formula  space group  system  theory  result
GaAl3P4  P-43m  Si on Ga's site, in the growth that favours it most  r2SCAN with HSE06 band edges  formation energy ΔEf with the Fermi level at the center of the bandgap -0.04 eV
Cs3U2O6(PO4)  C2/c  (111)-oriented surface, terminated by O over 0.5 Cs (out of CsO) and O, from the bulk band edges  r2SCAN  E_vac − E_CBM 3.1 eV